Ga₂MoTi₃ (P3̄m1) (temperature: 1700, phases: both) was studied in DFT-r2SCAN, where its change of enthalpy from crystal to melt at 1700 K, by ab initio dynamics equals 205.8 kJ/mol, its change of volume from crystal to melt at 1700 K, by ab initio dynamics equals 6.8 %, its density of the melt at 1700 K, by ab initio dynamics equals 5.97 g/cm³, its density of states at the Fermi level of the melt at 1700 K, by ab initio dynamics equals 0.99 per eV and atom and its volume of the crystal at 1700 K, by ab initio dynamics equals 16.44 Å³ per atom.